Calculated properties

Sr<sub>2</sub>Mg<sub>3</sub>In<sub>4</sub>Al (P-4m2, no. 115) | r2SCAN | worst-axis ρ<sub>0λ</sub> 53.1 ×10⁻¹⁶ Ω m²
TiTa<sub>2</sub>Nb<sub>6</sub> (C2/m, no. 12) | r2SCAN | Ti 3d contribution to N(E<sub>F</sub>) in states per eV per Ti atom 1.68 | Ta 5d contribution to N(E<sub>F</sub>) in states per eV per Ta atom 1.09 | Nb 4d contribution to N(E<sub>F</sub>) in states per eV per Nb atom 1.10
BaCo<sub>2</sub>Si<sub>2</sub>O<sub>7</sub> (C2/c, no. 15) | r2SCAN+U | C46 -0.5 GPa
TaTcSi (P-62m) | r2SCAN | optical dielectric constant (real part, 633 nm) 19 | imaginary part of the relative permittivity at 633 nm 23
Cs2RbCd2F7 (I4/mmm) | r2SCAN shifted to the HSE06 gap | static index of refraction (electronic only) 1.52 | ε<sub>inf</sub> 2.32 | real part of the complex refractive index at 589 nm 1.53 | long-wavelength refractive-index anisotropy 0.002 | Δn(589 nm) 0.002 | constringence 75
KLi<sub>4</sub>NbO<sub>5</sub> (P-1, no. 2), F on the O site (F<sub>O</sub>), site 2i at 0.47 0.16 0.78, in the growth that favours it most | r2SCAN with HSE06 band edges (remark: further charges may be stable) | formation energy (E<sub>F</sub> = E<sub>g</sub>/2) -0.01 eV
BaScPt<sub>2</sub>Al (I-4m2, no. 119) | r2SCAN | mean Ba Bader volume 25.0 Å^3 | mean Sc Bader volume 11.4 Å^3 | mean Pt Bader volume 33.0 Å^3 | mean Al Bader volume 10.2 Å^3
MoS0.5Te1.5 (P63/mmc), random alloy | r2SCAN+rVV10 | cell volume per atom 24.1 Å^3/atom
Ca<sub>2</sub>Ag<sub>3</sub>Ga<sub>2</sub> (C2/m, no. 12) | r2SCAN | occupation n_4d per Ag atom 9.8 | Ag 4d-band center vs. E<sub>F</sub> (occupied states) -5.10 eV | occupation n_4s per Ga atom 1.6 | Ga 4s-band center vs. E<sub>F</sub> (occupied states) -6.19 eV | occupation n_4p per Ga atom 2.9 | Ga 4p-band center vs. E<sub>F</sub> (occupied states) -2.14 eV
La2Sc4Ge3O2 (I4/mmm) | r2SCAN | nearest-neighbour Sc–O distance 2.17 Å | nearest-neighbour La–O distance 2.65 Å | nearest-neighbour Sc–Ge distance 2.82 Å
Ba<sub>6</sub>Zn<sub>6</sub>HfS<sub>14</sub> (I4/mcm, no. 140) | r2SCAN + spin-orbit coupling | valence-band spin splitting 0.00 meV | valence-band spin-splitting coefficient α 0.00 eV Å | spin splitting Δ<sub>CB</sub> 0.00 meV | conduction-band spin-splitting coefficient α 0.00 eV Å
L10 VPt, +2% uniaxial strain along [001], other dimensions held | optB88-vdW (remark: without LO-TO splitting) | highest optical phonon frequency at Γ 205 1/cm